Q: What does r2SCAN meta-GGA give for the indium iridium oxide InIrO$_4$ (P2$_1$/c)?
A: The unit cell volume (Z = 2) is 141.0 Å³.

Q: What does DFT (PBE) give for the lithium indium fluoride Li$_3$InF$_6$ (R3)?
A: The volume of the conventional unit cell (hexagonal axes) is 337.2 Å³ and the number of formula units Z is 3.

Task: estimate the r²SCAN+D3(BJ) result for copper(I) dicyanamide (Cmcm).
Answer: unit cell volume (Z = 4) 308.0 Å³ and volume per atom 12.84 Å³

Task: estimate the AM05 result for the vanadium molybdenum nitride VMoN$_2$ (P6$_3$/mmc).
Answer: cell volume 72.52 Å³, number of atoms in the cell 8 and volume per atom 9.066 Å³

Q: What does r2SCAN meta-GGA give for LaB$_2$C$_2$ (P4/mbm)?
A: The cell volume V is 116.0 Å³ and the number of atoms in the cell is 10.

Task: estimate the r²SCAN+rVV10 result for SrGeO$_2$ (Pmmn).
Answer: cell volume (8 atoms) 152.3 Å³

Q: What does r²SCAN+rVV10 give for Al(N$_3$)Cl$_2$ (C2/m)?
A: The volume of the unit cell is 198.1 Å³ and the number of formula units Z is 2.

Task: estimate the DFT (PBE) result for nickel chloride (Fd$\bar{3}$m).
Answer: volume of the unit cell (Z = 16) 991.7 Å³